First-principles data

Mo3Os/InAlAs2(110) interface by r²SCAN with HSE06 band edges (remark: this method failed its lab check) → electron barrier 0.58 eV, hole barrier 0.78 eV
NbSe2/1L-GaTe junction by r²SCAN+rVV10 → unrelaxed work of separation 0.265 J/m², spacing 3.51 Å, work function of the contact 5.80 eV, change of vacuum level on adding the sheet -0.658 eV
(0001)-oriented Nb3W surface [R-3m], d_slab = 3.7 Å by HSE (remark: doubtful: it includes the strain energy of another functional's geometry) → surface energy 2.84 J/m2
(10-10)-oriented Ta4W2Mo3 surface [P-3m1], d_slab = 15.6 Å by HSE → work function 4.03 eV